DFT (r2SCAN) gives Sc4PdAgZn2 [No. 166] a maximum ρλ over the transport axes of 11.7 ×10⁻¹⁶ Ω m². r²SCAN+rVV10 predicts that Ag5Te6 [No. 12] has a maximum ρλ over the transport axes of 18.4 ×10⁻¹⁶ Ω m². DFT (r2SCAN) predicts that MgRhIr2B [No. 123] has a maximum ρλ over the transport axes of 12.7 ×10⁻¹⁶ Ω m². DFT (r2SCAN) predicts that YMn2C2 [No. 70] has a maximum ρλ over the transport axes of 33.9 ×10⁻¹⁶ Ω m². DFT (r2SCAN) predicts that CaLa4Mg2 [No. 166] has a maximum ρλ over the transport axes of 21.9 ×10⁻¹⁶ Ω m². DFT (r2SCAN) gives Nb3Cr8Al [No. 156] a maximum ρλ over the transport axes of 22.4 ×10⁻¹⁶ Ω m² and a spin polarisation of the current of -2 %. DFT (r2SCAN) predicts that HfTi2Rh [No. 71] has a maximum ρλ over the transport axes of 27.8 ×10⁻¹⁶ Ω m². DFT (r2SCAN) gives Cr2Pt9Ge [No. 123] a maximum ρλ over the transport axes of 15.2 ×10⁻¹⁶ Ω m² and a spin polarisation of the current of 6 %.